Simulation summary

* ErSF (P4/nmm): r²SCAN volume of the unit cell (6 atoms) 93.90 Å³
* IrNiCoSi6 (Imm2): PET-OMat-S (machine-learned potential) volume of the unit cell 249.9 Å³, number of atoms in the cell 18, volume per atom 13.88 Å³
* SnSiO4 (Cmmm): rigid-ion Morse (force field) volume of the unit cell 121.0 Å³, number of formula units Z 2, volume per atom 10.08 Å³
* InMg2AsN4 (Pmn21): vdW-DF-cx volume of the unit cell (Z = 2) 212.8 Å³
* ZrCu2Br6 (R-3): vdW-DF-cx volume of the unit cell (hexagonal axes) 717.7 Å³, number of formula units Z 3, volume per atom 26.58 Å³
* CaB6 (Pm-3m): revPBE volume of the unit cell 72.59 Å³, number of atoms in the cell 7
* YAlN2 (P4/mmm): PET-MAD-S 1.6+D3(BJ) (machine-learned potential) volume of the unit cell 47.67 Å³, number of formula units Z 1
* BaLaFeNbO6 (I-4): r2SCAN+U volume of the unit cell 268.6 Å³, number of formula units Z 2
* Sn2TlKBr6 (R3): SOGGA volume of the unit cell (hexagonal axes) 1074 Å³, number of formula units Z 3, volume per atom 35.79 Å³
* Mo4IrPt2Ag (Pmm2): MACE-MPA-0 (machine-learned potential) volume of the unit cell 123.3 Å³, number of atoms in the cell 8
* Ga4GeSiS4 (R3m): r²SCAN volume of the unit cell (hexagonal axes) 674.1 Å³, number of formula units Z 3
* Al5P4Sb (Cm): r²SCAN volume of the unit cell 441.6 Å³, number of formula units Z 2, volume per atom 22.08 Å³